Calculated properties

Within r²SCAN+U, a neutral vacant Fe site (Va(Fe)) in BaFe4O8Sr (No. 162) (in the iron-rich limit) is found to have a change of net moment of 2 μB.
A neutral vacant Mn site (Va(Mn)) in α-F4Mn (in the manganese-rich limit) was studied in r²SCAN+U, where its change of net moment equals 2.9 μB.